First-principles data

- Ba5Bi2O11 in C2, #5: r²SCAN formation enthalpy -2.14 eV/atom
- L10 IrV: vdW-DF-C09 (remark: doubtful: it includes the strain energy of another functional's geometry) formation enthalpy -0.52 eV/atom
- Sn3Ru4Sc in Im-3m, #229: r²SCAN formation enthalpy -0.39 eV/atom
- ScZn2Si2 in C2/m: r²SCAN formation enthalpy -0.27 eV/atom